DFT results

HfRuB₂ (space group Pnma)
functional: r²SCAN
net magnetic moment: 0.00 μB per formula unit

Bi2Hf35Ti11O96 (space group Cm)
functional: r²SCAN
magnetic moment per formula unit: 0.00 μB

SiS (space group Cmc21)
functional: r2SCAN+D4
total magnetic moment: 0.00 μB/formula unit

Mn₂FeMoO₆ (space group P1)
functional: r2SCAN+U
total spin moment per formula unit: 6.0 μB

LiCAF (LiCAF)
functional: r2SCAN+rVV10
magnetic moment: 0.00 μB per formula unit

ZnMo₂O₅ (space group P1̄)
functional: r²SCAN
magnetic moment: 0.00 μB per formula unit

Mn₃FeAl₁₁ (space group P1)
functional: r²SCAN
net moment: 2.67 μB per formula unit

Hf₂Te (space group C2/m)
functional: r²SCAN
net magnetic moment: 0.00 μB/formula unit

PbLuAuSe₃ (space group Cmc2₁)
functional: rev-vdW-DF2
magnetic moment per formula unit: 0.00 μB

K3InF6 (space group P21/c)
functional: r²SCAN
magnetic moment per formula unit: 0.00 μB

In₂AsSeBr (space group Cmc2₁)
functional: HSE06
net magnetic moment: 0.00 μB per formula unit

NaBa₄Zn₂Ga₃Bi (space group P6̄m2)
functional: r²SCAN
net magnetic moment per formula unit: 0.00 μB

Li₁₀RhIrPd₈In₁₂ (space group F4̄3m)
functional: r2SCAN+rVV10
total spin moment: 0.00 μB per formula unit

osmium tetrafluoride (OsF₄) (space group Fdd2)
functional: r²SCAN
magnetic moment per formula unit: 2.0 μB

Zr₂Co₂Ga (space group Immm)
functional: r²SCAN
total magnetic moment per formula unit: 1.56 μB

HoGeSi (space group Cmcm)
functional: LDA
remark: 4f moments left out
total spin moment per formula unit: 0.00 μB

indium sulfide (In₂S₃) (space group Cc)
functional: HSE06
net magnetic moment: 0.00 μB per formula unit

ThMnB₄ (space group Cmmm)
functional: r²SCAN
net magnetic moment: 0.00 μB/formula unit

TaMoSe₄ (space group P6̄m2)
functional: optB86b-vdW
net moment: 0.00 μB per formula unit

NbMn₂B₄ (space group Immm)
functional: r²SCAN
magnetic moment per formula unit: 4.68 μB

Na₂MoCl₄ (space group P4/mmm)
functional: r2SCAN+U+rVV10
magnetic moment: 0.00 μB/formula unit

WNbCr₂C₃ (space group Cm)
functional: HSE06
remark: another spin order may be lower
net moment: 3.42 μB/formula unit

Rb16MnFe15F48 (space group Fmmm)
functional: HSE06
remark: the magnetic order is undecided
total magnetic moment: 1.00 μB per formula unit

LaNd₃Zr₄O₁₄ (space group R3̄m)
functional: PBEsol
remark: doubtful: the run may have ended in a false, metastable or unconverged electronic or spin state; another spin order may be lower
magnetic moment per formula unit: 9.00 μB

ZnBe₃Se₄ (space group P3m1)
functional: r2SCAN+rVV10
magnetic moment: 0.00 μB per formula unit

Mn₃Au₃O₈ (space group R32)
functional: PBEsol
remark: another spin order may be lower
total magnetic moment: 10.71 μB per formula unit

Ni2InGe (space group P21/m)
functional: r2SCAN+rVV10
total magnetic moment: 0.00 μB per formula unit

Y₃InN₂ (space group P6₃/mmc)
functional: r²SCAN
magnetic moment: 0.00 μB per formula unit

TiZn₇ (space group Fm3̄m)
functional: r²SCAN
remark: the magnetic order is undecided
magnetic moment: 0.33 μB per formula unit

Ba₃TiP₃ (space group Cmce)
functional: r2SCAN+rVV10
total spin moment: 0.8 μB per formula unit

TiMn₂P (space group I4₁/amd)
functional: PBE
net magnetic moment: 0.00 μB/formula unit

AlTa3Co8 (space group P3m1)
functional: LDA
remark: doubtful
magnetic moment: 0.43 μB per formula unit